HfCrAl6 (space group No. 123), spins 120° spiral by SOGGA → net magnetization 0.0 Bohr magnetons per atom
TaPt4Ni4 (space group No. 139) by hybrid DFT (HSE06) → net magnetization 0.5 Bohr magnetons per atom
Fe2WCSn (space group No. 123), -2% biaxial strain in the (001) plane by hybrid DFT (HSE06) → net magnetization 0.8 Bohr magnetons per atom
Mg3Se4 (space group P21212) by r²SCAN+rVV10 → net magnetization 0.0 Bohr magnetons per atom